Computed values

HSEsol gives ordered Mg₀.₄₃₇₅Hg₀.₀₆₂₅Cd₀.₅Te₀.₅Se₀.₅ (P1) a unit cell volume of 963.2 Å³, a number of atoms in the cell of 32 and a volume per atom of 30.10 Å³.
MACE-MPA-0 (machine-learned potential) predicts that SrO (P63/mmc) has a unit cell volume of 69.98 Å³ and a number of atoms in the cell of 4.
DFT-PBE predicts that GeP₄Si₂ (P2₁/m) has a unit cell volume (14 atoms) of 320.5 Å³.
AM05 predicts that tetragonal CsAuBr3 perovskite (I4/mmm) has a unit cell volume of 708.4 Å³ and a number of atoms in the cell of 20.